DFT results

## PtMgCe (space group P6̄2m)
r2SCAN meta-GGA results
color coordinate L*: 79
color parameter b*: 9
CIELAB chroma: 9

## Mg₂GeS₄ (space group Fd3̄m)
r2SCAN meta-GGA results
polycrystalline Poisson's ratio ν (Hill average): 0.273
longitudinal sound velocity vl (polycrystalline): 6.640 km s⁻¹
transverse sound velocity vt of the polycrystalline aggregate: 3.709 km s⁻¹
Debye temperature ΘD from the average sound velocity: 456.9 K

## MgCd3Se4 (space group P-43m), Cd vacancy, in the growth that favours it most
r2SCAN+rVV10 with HSE06 band edges results
formation energy in the -2 charge state with the Fermi level at the valence band maximum: 4.17 eV

## InCu₂YO₄ (space group P3̄m1)
r2SCAN+SOC results
remark: The undoped crystal's own electrons and holes change the coefficient by 10 μV/K or more up to 10¹⁸ per cm³ at 600 K and up to 10¹⁹ at 900 K, and the second set's often at heavier doping and lower temperature too. Those values, of which some even have their sign reversed, hang on the gap, and on giving electrons and holes the same relaxation time. r2SCAN usually makes a gap too narrow. HSE06 gives these bands a gap of 1.89 eV
Seebeck coefficient S of the undoped material at 600 K: -484 uV/K
Seebeck coefficient S of the undoped material at 900 K: -315 uV/K